Calculated properties

CsGaTe2 (C2); PET-OMAD-S (machine-learned potential); bulk modulus B: 8 GPa
triclinic NbVAu (P-1); r²SCAN; bulk modulus B: 156 GPa
orthorhombic Ho<sub>6</sub>Ni<sub>2</sub>Ga (Immm); r²SCAN; bulk modulus B: 64 GPa
FeO (P42/mmc); r2SCAN+U; bulk modulus B: 143 GPa; vs lab value: FeO (cubic wustite, Fm-3m): bulk modulus 155 GPa (single crystal, 298 K, adiabatic, nonstoichiometric Fe_xO, ultrasonic)
Nb6SnTe (Pm-3); r²SCAN; bulk modulus B: 177 GPa
rhombohedral Fe<sub>2</sub>O<sub>3</sub> (R-3); r2SCAN+U; bulk modulus B: 172 GPa; vs lab value: Fe2O3 (hematite, R-3c): bulk modulus 207 GPa (298 K, adiabatic, polycrystalline average)
monoclinic C<sub>4</sub>H<sub>12</sub>AlN (P2<sub>1</sub>/c); r2SCAN+rVV10; bulk modulus B: 8 GPa
hexagonal Sm<sub>3</sub>FeGaS<sub>7</sub> (P6<sub>3</sub>); r²SCAN; bulk modulus B: 65 GPa